Within r2SCAN+rVV10, PtSeS on PtS2 is found to have an areal binding energy of 14.9 meV/Å^2, an interlayer separation of 3.30 Å and an interface dipole energy of 0.0261 eV.
a vertical PtSeTe/HfSSe heterostructure of monolayers was studied in r2SCAN+rVV10 (remark: unreliable, as it has next to no gap), where its areal binding energy equals 14.56 meV/Å^2, its interlayer separation equals 3.618 Å and its interface dipole energy equals -0.159 eV.
Within r2SCAN+rVV10, PtSTe on MoTe2 is found to have an areal binding energy of 15.7 meV/Å^2, an interlayer separation of 3.88 Å and an interface dipole energy of -0.0184 eV.
Within r2SCAN+rVV10, a vertical MgBr$_{2}$/CdPSe$_{3}$ heterostructure of monolayers is found to have an areal binding energy of 10.2 meV/Å^2, an interlayer separation of 3.66 Å and an interface dipole energy of -0.0497 eV.
a vertical ZrSe$_{3}$/MoO$_{3}$ heterostructure of monolayers was studied in r2SCAN+rVV10 (remark: unreliable, as it has next to no gap), where its areal binding energy equals 11.7 meV/Å^2 and its interlayer separation equals 3.03 Å.
Within r2SCAN+rVV10, a vertical arsenene/WSTe heterostructure of monolayers is found to have an areal binding energy of 14.31 meV/Å^2, an interlayer separation of 3.868 Å and an interface dipole energy of 0.119 eV.
a vertical arsenene/MoS$_{2}$ heterostructure of monolayers was studied in r2SCAN+rVV10, where its areal binding energy equals 14.4 meV/Å^2, its interlayer separation equals 3.53 Å and its interface dipole energy equals -0.0503 eV.
a vertical SnS$_{2}$/MgAl$_{2}$S$_{4}$ heterostructure of monolayers was studied in r2SCAN+rVV10, where its areal binding energy equals 12.2 meV/Å^2, its interlayer separation equals 3.49 Å and its interface dipole energy equals 0.0503 eV.
Within r2SCAN+rVV10, a vertical GaSe/HfS$_{2}$ heterostructure of monolayers is found to have an areal binding energy of 13.00 meV/Å^2, an interlayer separation of 3.489 Å and an interface dipole energy of -0.059 eV.
Within r2SCAN+rVV10, a vertical SnS$_{2}$/WTeS heterostructure of monolayers is found to have an areal binding energy of 14.98 meV/Å^2, an interlayer separation of 3.413 Å and an interface dipole energy of 0.003 eV.
a vertical Mo$_{x}$W$_{1-x}$Se$_{2}$ (x = 0.75)/MoSeTe heterostructure of monolayers was studied in r2SCAN+rVV10, where its areal binding energy equals 17.51 meV/Å^2, its interlayer separation equals 3.74 Å and its interface dipole energy equals 0.093 eV.